First-principles data

At the PBEsol level, Ti3Sn (space group Pm-3m) shows a unit cell volume of 71.04 Å³ and a number of atoms in the cell of 4.
At the r2SCAN+rVV10 level, LaNiON (space group Pmmm, orthorhombic) shows a conventional cell volume of 51.54 Å³ and a number of atoms in the cell of 4.
At the PBEsol level, HfNbN₂ (space group P-6m2, hexagonal) shows a conventional cell volume (Z = 1) of 43.86 Å³.
According to r2SCAN+rVV10, HgBr₂ (space group C2/m, monoclinic) has a conventional cell volume (Z = 2) of 189.5 Å³ and a volume per atom of 31.58 Å³.
At the PBEsol level, SnSi₅GeC₅ (space group Cm, monoclinic) shows a volume of the conventional unit cell of 304.2 Å³ and a number of atoms in the cell of 24.
At the PET-OMAD-S (machine-learned potential) level, YInN₂ (space group P4/mmm, tetragonal) shows a cell volume V (4 atoms) of 54.24 Å³.
At the r2SCAN level, HfRuSi (space group Pnma, orthorhombic) shows a volume of the conventional unit cell (12 atoms) of 188.6 Å³.
At the r2SCAN level, Ni₁₂IrGe₃ (space group P4/mmm, tetragonal) shows a conventional cell volume of 179.2 Å³ and a number of atoms in the cell of 16.
According to r2SCAN+rVV10, Mn₃Cr₂Se₆ (space group P-3m1, trigonal) has a unit cell volume (Z = 1) of 221.5 Å³ and a volume per atom of 20.14 Å³.
According to PET-OMAD-S (machine-learned potential), TaNb2CN2 (space group Pm) has a cell volume V of 68.94 Å³ and a number of formula units Z of 1.
According to PET-OMat-S (machine-learned potential), Mo₃Ru₂Cu₃ (space group P-4m2, tetragonal) has a cell volume V of 111.1 Å³ and a number of formula units Z of 1.
At the r2SCAN+rVV10 level, Ga₃ZrI₇ (space group Cm, monoclinic) shows a unit cell volume (22 atoms) of 834.9 Å³.
At the PBE level, Mn₆AlGaC₂ (space group Fm-3m, cubic) shows a cell volume of 443.0 Å³ and a number of atoms in the cell of 40.
At the PBEsol level, Ca₂Ag₂CTe (space group P-6m2, hexagonal) shows a conventional cell volume of 129.8 Å³ and a number of atoms in the cell of 6.
According to r2SCAN, TiAs (space group Fm-3m, cubic) has a volume of the conventional unit cell (Z = 4) of 138.6 Å³.
According to PBEsol, HfTiV₂O₈ (space group C222, orthorhombic) has a conventional cell volume of 277.8 Å³ and a number of atoms in the cell of 24.
At the SG4 level, Mg2SnS4 (space group I-42m) shows a unit cell volume of 347.6 Å³ and a number of formula units Z of 2.
At the PBEsol level, Sn₆STe₅ (space group P-3m1, trigonal) shows a cell volume (12 atoms) of 356.2 Å³.
At the SevenNet-0 (machine-learned potential) level, ScRh₂NiB (space group P4/mmm, tetragonal) shows a unit cell volume (Z = 1) of 67.89 Å³ and a volume per atom of 13.58 Å³.
At the MACE-MPA-0 (machine-learned potential) level, CaCoRuGe₂ (space group I-4m2, tetragonal) shows a unit-cell volume of 175.9 Å³ and a number of formula units Z of 2.
According to MACE-MPA-0 (machine-learned potential), Fe₂PtNi₉ (space group Cmmm, orthorhombic) has a unit cell volume (24 atoms) of 276.7 Å³.
At the HSE06 level, HfZrAsN (space group R3m, rhombohedral) shows a unit-cell volume (hexagonal axes) of 185.4 Å³ and a number of atoms in the cell of 12.
At the r2SCAN+rVV10 level, Li₈Sb₃ (space group Immm, orthorhombic) shows a unit cell volume of 411.2 Å³ and a number of atoms in the cell of 22.
According to PBE, Sr₂TiNbSe₆ (space group P-3m1, trigonal) has a unit cell volume (10 atoms) of 258.1 Å³ and a volume per atom of 25.81 Å³.
At the HSE06 level, LiBePO₄ (space group I-4, tetragonal) shows a unit cell volume of 138.9 Å³ and a number of atoms in the cell of 14.
According to AM05, Cu2ScGaO4 (space group P-3m1) has a unit cell volume of 94.66 Å³, a number of atoms in the cell of 8 and a volume per atom of 11.83 Å³.
According to HSE06, hexagonal MnCoGe (space group P6₃/mmc, hexagonal) has a unit-cell volume of 79.77 Å³ and a number of atoms in the cell of 6.
At the r2SCAN+rVV10 level, LiInTe2 (space group I41/amd) shows a volume of the unit cell (Z = 4) of 435.5 Å³.
According to PBEsol, Rh₂Cu (space group P-3m1, trigonal) has a unit-cell volume of 116.3 Å³, a number of formula units Z of 3 and a volume per atom of 12.92 Å³.
At the r2SCAN level, AgHg2PO4 (space group Pbam) shows a unit-cell volume (32 atoms) of 500.2 Å³ and a volume per atom of 15.63 Å³.
According to HSE06+D3(BJ), BiSeCl (space group P6₃mc, hexagonal) has a conventional cell volume of 170.0 Å³, a number of formula units Z of 2 and a volume per atom of 28.34 Å³.
According to BEEF-vdW, monoclinic Li₂CO₃ has a cell volume (24 atoms) of 245.0 Å³ and a volume per atom of 10.21 Å³.